* (AgxCu1−x)2CdSiS4 (x = 0.25) (space group Pmn21), random solid solution: DFT-r2SCAN E_mix 7.6 meV per atom, regular-solution coefficient of the mixing energy 0.162 eV per shared site, density 4.37 g/cm³, deviation from Vegard's law, (V − V_Vegard)/V_Vegard -0.2 %
* SrMgAu4Al2 (space group R-3m): DFT-r2SCAN ε2^inter(0.5 eV) 86, ε2^inter(0.75 eV) 64, ε2^inter(1 eV) 39, ε2^inter(1.25 eV) 27, ε2^inter(1.5 eV) 20, ε2^inter(2 eV) 14
* YCu3O3 (space group Im-3), temperature: 300: Boltzmann equation in PET-MAD, on a structure that the potential relaxed and DFT didn't off-diagonal fraction κOD/κL at room temperature (phonon Boltzmann transport, MLFF) 15.11 %, four-phonon scattering fraction for heat-carrying phonons at room temperature (BTE, MLIP) 8.7 %, phonon MFP at 50% of cumulative κL at room temperature from the Boltzmann transport equation with an MLIP 19.8 nm, lattice thermal conductivity along the a axis at room temperature from the Boltzmann transport equation with a machine learning interatomic potential 2.34 W/mK, κph,b (300 K, MLIP + BTE) 2.34 W/mK, c-axis lattice thermal conductivity at room temperature from the Boltzmann transport equation with a machine-learned potential 2.34 W/mK
* HfTiO4 (space group P2/c): r2SCAN+U net magnetic moment μ 0.00 Bohr magnetons per atom
* hexagonal ScRh3B2 (space group P6/mmm): DFT-r2SCAN density 8.28 g/cm³, decomposition energy (negative if stable) 23 meV per atom, cohesive energy (E_coh) 6.16 eV/atom, total density of states (TDOS) at EF 0.36 per eV per atom
* rhombohedral SrNi (space group R-3m): r2SCAN+rVV10 geometric thickness of one layer (without vdW radii) 3.88 Å, layer strain upon isolation from the bulk 1.3 %, bulk interlayer spacing 7.91 Å, closest atomic contact between neighboring layers 4.55 Å
* hexagonal Na5AgAs2 (space group P63/mmc): DFT-HSE06 calculated minimum vertical gap between the valence and conduction bands 0.90 eV, calculated Eg^SOC 0.82 eV
* monoclinic TlNb2PS10 (space group Pc): DFT-HSE06 calculated minimum vertical gap between the valence and conduction bands 2.17 eV, calculated Eg^SOC 2.06 eV, calculated lowest direct energy gap with spin–orbit effects 2.10 eV
* tetragonal Ni5AlGe (space group P4/mmm): DFT-r2SCAN incompressibility 184 GPa
* Ca3SiO (space group Pnma), at 600 K: DFT-r2SCAN median free path of the heat carriers 2.0 nm, median vg of heat-carrying phonons 2.8 km/s, median lifetime of heat-carrying phonons 0.74 ps
* monoclinic Ba3Pt2Sn4 (space group C2/m): DFT-r2SCAN L* value 72, a* (CIELAB colour) 1, color parameter b* -1, chroma (C*ab) 1
* C12H20 (space group P-1): r2SCAN+rVV10 shifted to the HSE06 gap long-wavelength limit of the optical refractive index n∞ 1.68, electronic dielectric constant 2.82, n at 589 nm 1.70, long-wavelength Δn 0.135, birefringence at 589 nm 0.154, Abbe number (νd) 45